At the DFT-PBEsol level, tetragonal AlCoRhNb in P4mm, No. 99 shows a mass density of 8.751 g/cm³, a ⟨dNN⟩ of 2.531 Å, an a of 2.825 Å, a unit-cell parameter c of 6.697 Å and a ⟨d⟩ from the Nb site to its 14 NNs of 2.837 Å.
At the DFT (r2SCAN) level, hexagonal IrMnGe in P-62m, No. 189 shows a mass density of 11.79 g/cm³, an energy relative to competing phases of 7 meV/atom, an energy of cohesion of 5.16 eV/atom and a total DOS at the Fermi energy of 0.26 per eV per atom.
At the DFT-PBE level, rhombohedral Co9Pr2B6 in R-3m, No. 166 shows a mass density of 7.48 g/cm³, an energy relative to competing phases of 79 meV/atom and a total DOS at the Fermi energy of 0.36 per eV per atom.
According to DFT-PBEsol, NaZnN in F-43m has a mass density of 4.66 g/cm³ and a total DOS at the Fermi energy of 0.00 per eV per atom.
In experiments on SnCuPd2 (cabriite, Pmmm), the density is 11.1 g/cm³ (directly measured, natural mineral). According to DFT (r2SCAN), orthorhombic SnCuPd2 in Pmma, No. 51 has a mass density of 10.66 g/cm³, an energy relative to competing phases of 73 meV/atom, an energy of cohesion of 4.16 eV/atom and a total DOS at the Fermi energy of 0.56 per eV per atom.
At the r²SCAN+rVV10 level, Tl2HgBr4 in Fd-3m shows a mass density of 5.91 g/cm³, an energy relative to competing phases of 89 meV/atom and an energy of cohesion of 2.33 eV/atom.
At the DFT (r2SCAN) level, tetragonal TaAcBa2O6 in I4/m, No. 87 shows a mass density of 7.71 g/cm³ and an energy of cohesion of 6.58 eV/atom.
According to DFT-PBE, trigonal Sc4K2O7 in P-31m, No. 162 has a mass density of 3.25 g/cm³, an energy relative to competing phases of 36 meV/atom and an energy of cohesion of 6.10 eV/atom.